Computed values

Crystal & Symmetry & Method & Result \\
\hline
PdGeSb & P213 & DFT (r2SCAN) & unit cell volume (12 atoms) 249.4 Å³ \\
cubic IrFeV2 & Fm-3m & DFT (r2SCAN) & conventional cell volume 211.5 Å³; number of formula units Z 4 \\
trigonal AlGaNAs & P3m1 & DFT-PBEsol & unit-cell volume (Z = 1) 65.94 Å³ \\
orthorhombic SnTiS4 & Imma & DFT-PBE & cell volume 538.9 Å³; number of atoms in the cell 24 \\
FeCo2Sb & I4/mmm & DFT-PBEsol & unit-cell volume 101.1 Å³; number of formula units Z 2; volume per atom 12.64 Å³ \\
beta-ZrSi & - & HISS & unit cell volume (8 atoms) 138.6 Å³; volume per atom 17.33 Å³ \\
orthorhombic Cd2BeS2Se & Imm2 & DFT-PBEsol & unit cell volume 261.2 Å³; number of formula units Z 2 \\
In3ScAl2Sb6 & Pmm2 & N12 & cell volume (12 atoms) 391.3 Å³; volume per atom 32.61 Å³ \\
ScRhSnAl4 & P4/mmm & DFT (r2SCAN) & unit-cell volume 124.9 Å³; number of formula units Z 1 \\
LiAu3 & I4/mmm & DFT (r2SCAN) & cell volume V 131.4 Å³; number of atoms in the cell 8; volume per atom 16.42 Å³ \\
hexagonal ZnMg2Te3 & P63/mcm & PBEsol+U & volume of the conventional unit cell 323.2 Å³; number of atoms in the cell 12 \\
Ga2PAs & P21/m & hybrid DFT (HSE06) & unit cell volume 175.1 Å³; number of atoms in the cell 8 \\